{"compound": "Ta2NbB2", "space_group": "Cmmm", "system": "(101) surface", "method": "r2SCAN meta-GGA", "surface energy per unit area [J m-2]": 2.94}
{"compound": "Sc2Pd8As (scandium palladium arsenide)", "space_group": "P4/mmm", "method": "r2SCAN meta-GGA", "reflectance trough wavelength [nm]": 740, "reflectance at the dip [%]": 54}
{"compound": "MgSn2O5", "space_group": "Cmcm", "method": "r2SCAN meta-GGA", "E_f [eV atom⁻¹]": -2.09}
{"compound": "C10H12N2O4Zn", "space_group": "P2/c", "method": "HSE06 hybrid DFT", "calculated E_g [eV]": 4.66}
{"compound": "intermetallic VRu4Ga3", "space_group": "R-3m", "method": "r2SCAN meta-GGA", "bulk elastic modulus [GPa]": 242}
{"compound": "Zr2TeS3", "space_group": "C2/m", "system": "at 300 K", "method": "r²SCAN+rVV10", "median velocity of phonons carrying heat along the best-conducting direction [km s⁻¹]": 2.1, "median relaxation time of heat-carrying phonons along the highest-κ direction [ps]": 19}
{"compound": "intermetallic IrAuIn4", "space_group": "P4/mmm", "method": "r2SCAN meta-GGA", "interband part of Im ε(ω) at a photon energy of 0.5 eV": 62, "interband part of Im ε(ω) at a photon energy of 0.75 eV": 34, "interband part of Im ε(ω) at a photon energy of 1 eV": 26, "interband part of Im ε(ω) at a photon energy of 1.25 eV": 17, "interband part of Im ε(ω) at a photon energy of 1.5 eV": 12, "interband part of Im ε(ω) at a photon energy of 2 eV": 7.9}
{"compound": "intermetallic TiFe2Cr", "space_group": "P4/mmm", "method": "MACE-MPA-0 (machine-learned potential)", "remark": "without LO-TO splitting", "highest phonon wavenumber at q = 0 (without LO–TO splitting) [cm^-1]": 276}
{"compound": "YPdHgGe2 (yttrium palladium mercury germanide)", "space_group": "I-4m2", "system": "on the lattice of YPdZnGe2", "method": "DFT (PBEsol)", "DOS within ~0.2 eV of E_F [states/eV per atom]": 0.206}
{"compound": "intermetallic MgAg6Sn2", "space_group": "P42/mnm", "method": "r2SCAN meta-GGA", "reflectivity at 450 nm [%]": 66, "reflectivity at 550 nm [%]": 68, "reflectivity at 633 nm [%]": 71, "reflectivity at 650 nm [%]": 71}
{"compound": "In3Al3As4Sb2", "space_group": "Cm", "system": "neutral As vacancy (site 4 of 4), 36-atom cell, from the pure elements", "method": "HSE06 hybrid DFT", "remark": "doubtful: it includes the strain energy of another functional's geometry", "formation enthalpy [eV]": 3.14}
{"compound": "ordered Hg0.2Cd0.8S", "space_group": "R3m", "system": "free holes", "method": "r²SCAN with spin–orbit coupling", "remark": "The undoped crystal's own electrons and holes change the coefficient by 10 μV/K or more up to 10¹⁸ per cm³ at 900 K, and the second set's often at heavier doping and lower temperature too. Those values hang on the gap, and on giving electrons and holes the same relaxation time. r2SCAN usually makes a gap too narrow. HSE06 gives these bands a gap of 1.54 eV", "(PF/τ)_max (300 K) [×10¹⁰ W/(m K² s)]": 6.0, "(PF/τ)_max (600 K) [×10¹⁰ W/(m K² s)]": 13}
{"compound": "intermetallic WRh6Sn", "space_group": "P4/mmm", "method": "r2SCAN meta-GGA", "Fermi-level density of states [per eV per atom]": 0.56}
{"compound": "Th3PuN6 (thorium plutonium nitride)", "space_group": "P-1", "method": "r2SCAN meta-GGA", "Pu spin moment magnitude (with SOC) [μB]": 2.06}
{"compound": "EuOs4Sb12", "space_group": "Im-3", "method": "r²SCAN+rVV10", "modulus of rigidity (G) [GPa]": 56.3, "Young's modulus E [GPa]": 144, "Poisson ratio": 0.28, "D_calc [g/cm³]": 9.69, "B [GPa]": 111, "universal anisotropy index A^U": 0.44}
{"compound": "LaCo2GeB", "space_group": "I4mm", "method": "r2SCAN meta-GGA", "per-atom electron population of the occupied La(5d) states": 2.2, "occupied La 5d band center relative to the Fermi level [eV]": -2.82, "per-atom electron population of the occupied La(4f) states": 0.2, "occupied La 4f band center relative to the Fermi level [eV]": -1.90, "per-atom electron population of the occupied Co(3d) states": 7.9, "occupied Co 3d band center relative to the Fermi level [eV]": -2.05}
{"compound": "Y4RhIn12", "space_group": "Im-3m", "method": "r2SCAN meta-GGA", "volume-normalised absorption cross-section of a small spherical particle in water over 400–700 nm [μm²/μm³]": 13, "volume-normalised absorption cross-section of a small spherical particle in water over 700–1350 nm [μm²/μm³]": 4.3}
{"compound": "CdTe(100)/CuNbO3(110) interface", "method": "r²SCAN+rVV10", "work of interfacial separation [J m-2]": 0.599, "shortest nearest-neighbor distance across the interface [Å]": 2.28, "dipole-induced potential shift at the interface [eV]": -0.600}
{"compound": "Li2Mg3Si2 (lithium magnesium silicide)", "space_group": "R3m", "method": "r²SCAN with spin–orbit coupling", "r2SCAN gap with SOC [eV]": 0.22}
{"compound": "C10H12N2O7", "space_group": "P1", "method": "r²SCAN+rVV10", "energy spacing of the two uppermost valence bands [eV]": 0.05}
{"compound": "Ag2PO3F", "space_group": "C2/c", "method": "r2SCAN meta-GGA", "average Bader volume of Ag [Å^3]": 18.3, "average Bader volume of P [Å^3]": 2.9, "average Bader volume of O [Å^3]": 13.7, "average Bader volume of F [Å^3]": 13.5}
{"compound": "Sc3O2Se2", "space_group": "C2/m", "method": "r2SCAN meta-GGA", "minimum Sc–O interatomic distance [Å]": 2.09, "minimum Sc–Se interatomic distance [Å]": 2.69}
{"compound": "Ni2Ge3 (nickel germanide)", "space_group": "Pnma", "method": "r2SCAN meta-GGA", "(ρλ)_max (worst transport axis) [×10⁻¹⁶ Ω m²]": 75.3}
{"compound": "HgBeSe2 (mercury beryllium selenide)", "space_group": "I-42d", "system": "temperature: 300, mass of: Hg, mass: 63.5", "method": "Boltzmann equation in r²SCAN, with Hg's mass set to 63.5", "wave-like tunneling fraction of the lattice thermal conductivity at 300 K from the Boltzmann transport equation in r2SCAN with the mass of one element altered [%]": 5.57, "r2SCAN BTE 4ph share of heat-carrying phonon scattering at T = 300 K with mass substitution on one element [%]": 21.2, "mean free path Λ_50 at which the normalized cumulative κ_lat reaches 0.5 (r²SCAN BTE, one element's mass modified, T = 300 K) [nm]": 72.1, "κ_ph,a (300 K, r2SCAN BTE, modified mass for one atomic species) [W m⁻¹ K⁻¹]": 3.09, "κ_L along b at 300 K (r2SCAN, phonon BTE, modified mass for one element) [W m⁻¹ K⁻¹]": 3.09, "κ_ph ∥ c (300 K, phonon BTE, DFT-r2SCAN, modified mass for one element) [W m⁻¹ K⁻¹]": 2.66}
{"compound": "Nd2RhSi3 (neodymium rhodium silicide)", "space_group": "P6/mmm", "method": "r2SCAN meta-GGA", "relative change in cell parameter a (%) for a relative volume change of 1%": 0.24, "Δc/c (%) per 1% ΔV/V": 0.51}
{"compound": "SnCl2F2", "space_group": "P-1", "method": "HSE06 hybrid DFT", "calculated E_g [eV]": 4.01}
{"compound": "intermetallic Y5Al2Bi", "space_group": "I4/mcm", "method": "r2SCAN meta-GGA", "average Bader volume of Y [Å^3]": 20.6, "average Bader volume of Al [Å^3]": 36.3, "average Bader volume of Bi [Å^3]": 44.9}
{"compound": "Rb2Ca2AsP", "space_group": "P4mm", "method": "r2SCAN meta-GGA", "bandgap (r2SCAN, SOC not included) [eV]": 2.03}
{"compound": "intermetallic BaMgRhGa2", "space_group": "P4/mmm", "method": "r2SCAN meta-GGA", "plasma energy ħω_p [eV]": 2.81, "root-mean-square Fermi velocity [×10⁵ m/s]": 3.63, "product of electrical resistivity ρ and carrier mean free path λ [×10⁻¹⁶ Ω m²]": 25.4, "lowest plasma frequency ω_p [eV]": 2.55, "largest principal plasma frequency [eV]": 2.93, "product of resistivity and electron mean free path along the most favourable axis [×10⁻¹⁶ Ω m²]": 23.6}
{"compound": "CsRbHgTe (cesium rubidium mercury telluride)", "space_group": "F-43m", "method": "WC", "remark": "without LO-TO splitting", "highest phonon wavenumber at q = 0 (without LO–TO splitting) [cm^-1]": 78}
{"compound": "RbAuBr2Cl2", "space_group": "C2/c", "method": "r²SCAN with spin–orbit coupling", "SOC-induced valence-band spin splitting [meV]": 0.00, "k-linear spin-splitting coefficient of the valence band [eV Å]": 0.00, "spin-splitting energy ΔE (CB) [meV]": 0.00, "conduction-band spin-splitting coefficient α [eV Å]": 0.00}
{"compound": "intermetallic Co4Pt5", "space_group": "I4/mmm", "method": "r2SCAN meta-GGA", "volume scaling exponent of the magnetic moment": 0.34, "B [GPa]": 222}